Computed values

ordered RhGa0.5Al0.5 (space group Fm-3m, #225) by DFT (r2SCAN) → mean Bader basin volume (Rh) 18.7 Å³, mean Bader basin volume (Ga) 10.8 Å³, mean Bader basin volume (Al) 5.1 Å³
Y3Rh2B2N3 (space group I4/mmm, #139) by DFT (r2SCAN) → mean Bader basin volume (Y) 13.5 Å³, mean Bader basin volume (Rh) 15.7 Å³, mean Bader basin volume (B) 5.5 Å³, mean Bader basin volume (N) 16.1 Å³
Nb3Mo2Rh (space group P4/mmm, #123) by DFT (r2SCAN) → mean Bader basin volume (Nb) 14.6 Å³, mean Bader basin volume (Mo) 17.9 Å³, mean Bader basin volume (Rh) 19.3 Å³
Sr2Cu(OH)6 (strontium hexahydroxocuprate(II)) (space group P2_1/c, #14) by r2SCAN+U → mean Bader basin volume (Sr) 16.2 Å³, mean Bader basin volume (Cu) 10.0 Å³, mean Bader basin volume (O) 14.7 Å³, mean Bader basin volume (H) 1.9 Å³
TlAgHfSe2S (space group P2_1/m, #11) by r2SCAN+rVV10 → mean Bader basin volume (Tl) 28.9 Å³, mean Bader basin volume (Ag) 18.5 Å³, mean Bader basin volume (Hf) 12.8 Å³, mean Bader basin volume (Se) 29.3 Å³, mean Bader basin volume (S) 25.4 Å³
CrPd15Zn4 (space group P4/mmm, #123) by DFT (r2SCAN) → mean Bader basin volume (Cr) 10.6 Å³, mean Bader basin volume (Pd) 15.7 Å³, mean Bader basin volume (Zn) 11.2 Å³
C14H10MnN6Ni (space group C2/m, #12) by r2SCAN+rVV10 → mean Bader basin volume (Mn) 9.8 Å³, mean Bader basin volume (Ni) 11.8 Å³, mean Bader basin volume (C) 11.4 Å³, mean Bader basin volume (N) 18.2 Å³, mean Bader basin volume (H) 6.7 Å³
BaMg2Au4Al (space group R-3m, #166) by DFT (r2SCAN) → mean Bader basin volume (Ba) 28.8 Å³, mean Bader basin volume (Mg) 6.4 Å³, mean Bader basin volume (Au) 31.4 Å³, mean Bader basin volume (Al) 7.6 Å³
Cs2OsCl2F4 (space group Fmmm, #69) by r2SCAN+rVV10 → mean Bader basin volume (Cs) 34.1 Å³, mean Bader basin volume (Os) 12.3 Å³, mean Bader basin volume (Cl) 28.9 Å³, mean Bader basin volume (F) 15.3 Å³
C8H12N6O4 (space group P2_1/c, #14) by r2SCAN+rVV10 → mean Bader basin volume (C) 7.5 Å³, mean Bader basin volume (H) 4.6 Å³, mean Bader basin volume (O) 16.7 Å³, mean Bader basin volume (N) 14.6 Å³
LaRhIn4 (space group Pmma, #51) by DFT (r2SCAN) → mean Bader basin volume (La) 24.6 Å³, mean Bader basin volume (Rh) 21.5 Å³, mean Bader basin volume (In) 23.7 Å³
YAgPd6O8 (space group Pm-3, #200) by DFT (r2SCAN) → mean Bader basin volume (Ag) 15.7 Å³, mean Bader basin volume (Y) 11.5 Å³, mean Bader basin volume (Pd) 14.4 Å³, mean Bader basin volume (O) 9.9 Å³
Ta3Zn3C (space group Fd-3m) by DFT (r2SCAN) → mean Bader basin volume (Ta) 15.0 Å³, mean Bader basin volume (Zn) 14.4 Å³, mean Bader basin volume (C) 11.1 Å³
Ti8Al2C3N3 (space group P-3m1, #164) by DFT (r2SCAN) → mean Bader basin volume (Ti) 8.9 Å³, mean Bader basin volume (Al) 21.7 Å³, mean Bader basin volume (C) 12.4 Å³, mean Bader basin volume (N) 11.5 Å³
La5InGa2 (space group I4/mcm, #140) by DFT (r2SCAN) → mean Bader basin volume (La) 29.1 Å³, mean Bader basin volume (In) 42.5 Å³, mean Bader basin volume (Ga) 32.0 Å³
FeNi2Pd5 (space group Pbam, #55) by DFT (r2SCAN) → mean Bader basin volume (Fe) 10.3 Å³, mean Bader basin volume (Ni) 11.2 Å³, mean Bader basin volume (Pd) 15.3 Å³
Sr6Cu(CN2)2N3 (space group P2_1/c, #14) by DFT (r2SCAN) → mean Bader basin volume (Sr) 18.5 Å³, mean Bader basin volume (Cu) 21.6 Å³, mean Bader basin volume (C) 6.3 Å³, mean Bader basin volume (N) 19.0 Å³
CsAuPo (space group Pmma) by r2SCAN+rVV10 → mean Bader basin volume (Cs) 39.9 Å³, mean Bader basin volume (Au) 31.6 Å³, mean Bader basin volume (Po) 49.4 Å³
Ag3BS4 (space group Pmn2_1, #31) by DFT (r2SCAN) → mean Bader basin volume (Ag) 19.6 Å³, mean Bader basin volume (B) 3.5 Å³, mean Bader basin volume (S) 22.8 Å³
La2RhGe6 (space group P-3m1) by DFT (r2SCAN) → mean Bader basin volume (La) 21.2 Å³, mean Bader basin volume (Rh) 19.1 Å³, mean Bader basin volume (Ge) 19.9 Å³
YPd6Si4 (space group P-6m2) by DFT (r2SCAN) → mean Bader basin volume (Y) 14.8 Å³, mean Bader basin volume (Pd) 17.1 Å³, mean Bader basin volume (Si) 12.7 Å³
Cs2AgCuCl4 (space group Fddd) by r2SCAN+rVV10 → mean Bader basin volume (Cs) 38.4 Å³, mean Bader basin volume (Ag) 21.4 Å³, mean Bader basin volume (Cu) 14.2 Å³, mean Bader basin volume (Cl) 31.3 Å³
Pd3AuSn2 (space group Pmc2_1, #26) by DFT (r2SCAN) → mean Bader basin volume (Pd) 17.4 Å³, mean Bader basin volume (Au) 19.5 Å³, mean Bader basin volume (Sn) 16.5 Å³
CsGeIBr2 (space group P4/mmm, #123) by r2SCAN+rVV10 → mean Bader basin volume (Cs) 39.7 Å³, mean Bader basin volume (Ge) 17.5 Å³, mean Bader basin volume (I) 45.3 Å³, mean Bader basin volume (Br) 37.9 Å³
Pd3RhTe8 (space group C2/m, #12) by r2SCAN+rVV10 → mean Bader basin volume (Pd) 18.3 Å³, mean Bader basin volume (Rh) 17.7 Å³, mean Bader basin volume (Te) 27.6 Å³
Cs2Ag2Ni(SCN)6·2H2O (space group P2_1/c, #14) by r2SCAN+rVV10 → mean Bader basin volume (Cs) 35.9 Å³, mean Bader basin volume (Ag) 21.3 Å³, mean Bader basin volume (Ni) 8.6 Å³, mean Bader basin volume (C) 11.2 Å³, mean Bader basin volume (O) 16.8 Å³, mean Bader basin volume (N) 19.2 Å³
YCoSn (space group P-62m, #189) by DFT (r2SCAN) → mean Bader basin volume (Y) 15.8 Å³, mean Bader basin volume (Co) 19.5 Å³, mean Bader basin volume (Sn) 25.3 Å³
LaCuF5 (space group C2/c, #15) by r2SCAN+U → mean Bader basin volume (La) 18.7 Å³, mean Bader basin volume (Cu) 9.1 Å³, mean Bader basin volume (F) 16.4 Å³
wurtzite mercury(II) sulfide by r2SCAN+rVV10 → mean Bader basin volume (Hg) 25.2 Å³, mean Bader basin volume (S) 26.1 Å³
SrIn2Se2S2 (space group Cccm, #66) by r2SCAN+rVV10 → mean Bader basin volume (Sr) 19.6 Å³, mean Bader basin volume (In) 18.6 Å³, mean Bader basin volume (Se) 34.6 Å³, mean Bader basin volume (S) 31.0 Å³
K2Cu2TeO6 (space group C2/m, #12) by r2SCAN+U → mean Bader basin volume (K) 18.4 Å³, mean Bader basin volume (Cu) 10.4 Å³, mean Bader basin volume (Te) 8.7 Å³, mean Bader basin volume (O) 14.3 Å³
Ba2Co(PO4)2 (space group P21/c) by r2SCAN+U → mean Bader basin volume (Ba) 25.0 Å³, mean Bader basin volume (Co) 9.6 Å³, mean Bader basin volume (P) 2.8 Å³, mean Bader basin volume (O) 15.7 Å³